Compound  Symmetry  Functional  Result
FeB-type TiSi  Pnma  DFT (LDA)  volume of the conventional unit cell 113.2 Å³; number of formula units Z 4
CaNiSi3  I4mm  DFT-r2SCAN  volume of the conventional unit cell (Z = 2) 159.3 Å³; volume per atom 15.93 Å³
MgAgAlTe$_3$  Cm, no. 8  DFT-r2SCAN  volume of the conventional unit cell (12 atoms) 381.9 Å³
Rh$_2$Al$_2$Ge  P$\bar{3}$m1, no. 164  DFT-HSE06  volume of the conventional unit cell (Z = 1) 75.98 Å³
Li$_2$SiSSe$_2$  Cmc2$_1$, no. 36  PET-OMAD-S (machine-learned potential)  volume of the conventional unit cell (24 atoms) 512.9 Å³; volume per atom 21.37 Å³
MgCu$_2$Al$_3$  P4/mmm, no. 123  DFT (LDA)  volume of the conventional unit cell 86.59 Å³; number of formula units Z 1
IrO$_2$  I4$_1$/amd, no. 141  DFT-r2SCAN  volume of the conventional unit cell (24 atoms) 330.0 Å³
Rb$_2$SrGeSe$_4$  P2$_1$2$_1$2, no. 18  DFT-r2SCAN  volume of the conventional unit cell 564.8 Å³; number of atoms in the cell 16
GaB$_3$PAs$_3$  Cm, no. 8  DFT-r2SCAN  volume of the conventional unit cell (16 atoms) 242.6 Å³; volume per atom 15.16 Å³
ScPd5S  P4/mmm  DFT-r2SCAN  volume of the conventional unit cell (Z = 1) 109.8 Å³; volume per atom 15.68 Å³
Pb$_2$HfTiO$_6$  R3m, no. 160  DFT-PBE  volume of the conventional unit cell (hexagonal axes) 409.0 Å³; number of formula units Z 3; volume per atom 13.63 Å³
Ba$_2$Zn$_7$F$_{18}$  P$\bar{1}$, no. 2  DFT-r2SCAN  volume of the conventional unit cell 341.0 Å³; number of formula units Z 1